## PdZr2SeS3 [Pm]
DFT-r2SCAN results
formation energy: -1.5 eV per atom

## ZnBr2 [P3121]
DFT-r2SCAN results
formation energy: -1.0 eV per atom
experimental value: ZnBr2 (I41/acd): formation enthalpy = -328.7 kJ/mol (298 K)

## Tl2PbS2 [P-3m1]
optB86b-vdW results
formation energy: -0.5 eV per atom

## LiInI2 [P63/mmc]
r2SCAN+rVV10 results
formation energy: -0.9 eV per atom

## WMoC [I-4m2]
DFT-PBE results
remark: doubtful: it includes the strain energy of another functional's geometry
formation energy: -0.1 eV per atom

## Zn3RuS8 [R-3]
DFT-r2SCAN results
formation energy: -0.5 eV per atom

## GeSbTe2I [P-3m1]
r2SCAN+D4 results
formation energy: -0.2 eV per atom

## Cs4RbF5 [I4/m]
DFT-r2SCAN results
formation energy: -2.9 eV per atom

## Sr2FeBiO6 [Fm-3m]
DFT-r2SCAN results
remark: not the ground state; doubtful: it includes the strain energy of another functional's geometry
formation energy: -2.1 eV per atom

## NbS2ICl [Cm]
r2SCAN+rVV10 results
formation energy: -1.0 eV per atom

## Zr2TcCo [Fm-3m]
DFT-r2SCAN results
formation energy: -0.4 eV per atom

## Ca2P2Se6 [P21/c]
r2SCAN+rVV10 results
formation energy: -1.1 eV per atom